Simulation summary

RuPtCuAl3 (I4/mmm)
functional: HISS
remark: doubtful: the cell and its end members may not have kept one structure
mixing energy relative to Ru2CuAl3 and Pt2CuAl3 in the P4/mmm structure: -43.76 meV atom⁻¹